Calculated properties

crystal & symmetry & functional & result \\
\hline
ordered Sn$_{0.5}$Si$_{0.5}$O$_{2}$ & P6$_{3}$ & GGA-PBEsol & unit-cell volume 230.2 Å³; number of atoms in the cell 12 \\
In$_{3}$Au$_{6}$Bi$_{2}$Sb & P1 & HSE & cell volume (12 atoms) 272.1 Å³ \\